{"compound": "Hf2AlB6 (10-10)", "space_group": "P6/mmm, No. 191", "system": "4.6 Å thick film", "method": "r2SCAN meta-GGA", "work function [eV]": 4.25}
{"compound": "ordered TiGe0.5Si1.5 (110)", "space_group": "Pmm2, No. 25", "system": "4.5 Å thick film", "method": "r²SCAN+D3(BJ)+SOC", "work function [eV]": 3.91}
{"compound": "Ta5Cr2C5 (110)", "space_group": "I4/mmm, No. 139", "method": "r2SCAN meta-GGA", "work function [eV]": 3.94}
{"compound": "AgPSe (100)", "space_group": "Pnma, No. 62", "method": "r2SCAN meta-GGA", "work function [eV]": 4.56}
{"compound": "Co4Pt (100)", "space_group": "I4/m, No. 87", "method": "r2SCAN meta-GGA", "work function [eV]": 4.38}
{"compound": "Ti5Ge (100)", "space_group": "Cmmm, No. 65", "system": "3.9 Å thick film", "method": "DFT (PBEsol)", "work function [eV]": 3.80}
{"compound": "Ti2CrRh (100)", "space_group": "P4/mmm, No. 123", "method": "r2SCAN meta-GGA", "work function [eV]": 3.51}
{"compound": "elemental barium (Ba)", "system": "(0001) surface slab, roughly 14 Å in thickness, outermost Ba sites occupied by Sr", "method": "PBEsol+SOC", "work function [eV]": 2.42}